First-principles data

Ta5Si3N (P63/mcm), (10-10) surface, slab: large by RPBE → adsorption energy of OH by RPBE -1.35 eV